First-principles data

Crystal & Symmetry & System & Theory & Result \\
\hline
UPt$_{3}$Rb$_{2}$Se$_{6}$ & Fmmm & - & r²SCAN+rVV10 & convex hull distance ΔE$_{hull}$ 0.0 meV per atom; cohesive energy E$_c$ 4.53 eV atom⁻¹; theoretical density 7.47 g/cm^3; formation energy per atom including spin-orbit coupling -0.991 eV atom⁻¹ \\
SrAgSF & P4/nmm & - & r²SCAN + SOC & intrinsic thermopower at 900 K -504 μV K⁻¹ \\
Mg$_4$NiRh & Cmmm, orthorhombic & -3% (010) biaxial strain, out-of-plane dimension fixed & HSE06 & lowest optical phonon frequency at Γ (imaginary shown as negative) 152.9 1/cm \\
Zr4N3 & R3m & neutral N vacancy (site 1 of 3), 28-atom cell & r2SCAN & density of states within about 0.4 eV of the Fermi energy 0.482 states/eV per atom \\